| crystal | symmetry | method | elastic modulus c44 [GPa] | elastic modulus c55 [GPa] | elastic modulus c66 [GPa] | elastic modulus c15 [GPa] | elastic modulus c25 [GPa] | elastic modulus c35 [GPa] |
|---|---|---|---|---|---|---|---|---|
| BaAgZnF6 | C2 | r2SCAN and HSE06 | 26.1 | 26.8 | 3.3 | 8.0 | -11.1 | 1.1 |
| Sc4SeS4 | C2/m | r²SCAN | 45.8 | 45.6 | 63.1 | 0.8 | -6.5 | 24.4 |